1. As5B3W (P6_3mc): r2SCAN unit-cell volume (Z = 2) 277.6 Å³
2. BiCuYb (P6_3mc): MACE-MPA-0 (machine-learned potential) cell volume V 141.3 Å³, number of formula units Z 2
3. Cd5S4Se (I-4): SevenNet-0+D3(BJ) (machine-learned potential) volume of the conventional unit cell 518.0 Å³, number of formula units Z 2
4. Nb4Ta2Ti (C2/m): PBEsol cell volume V (Z = 2) 243.2 Å³, volume per atom 17.37 Å³
5. RuCu2 (Cmcm): PBEsol cell volume V (Z = 4) 146.8 Å³
6. α-CsI3Pb (Pm-3m): PBEsol cell volume V (5 atoms) 245.3 Å³
7. rock-salt LaP: r2SCAN+rVV10 unit cell volume (Z = 4) 221.5 Å³
8. BiISe (P2_1/m): rev-vdW-DF2 unit-cell volume 213.7 Å³, number of formula units Z 2